CsNpTeSe (R3m) | r²SCAN+rVV10 | cohesive energy: 4.32 eV/atom | density: 6.39 g/cm³ | formation energy with spin-orbit coupling: -1.536 eV/atom
wurtzite-stannite copper cadmium tin sulfide, at 300 K | r2SCAN | cubic forces at classical thermal displacements percent of harmonic: 23 | four phonon percent of heat carrying phonons scattering: 22 | tunnelling percent of conductivity: 2
NbTi3O7N (Cm) | r2SCAN | shear modulus: 56 GPa | Young's modulus: 154 GPa
ZnLi4SeO6 (C2) | r²SCAN shifted to the HSE06 gap | refractive index at 589 nm (perpendicular to the ab plane): 1.82 | refractive index at 589 nm (along a): 1.84 | refractive index at 589 nm (along b): 1.84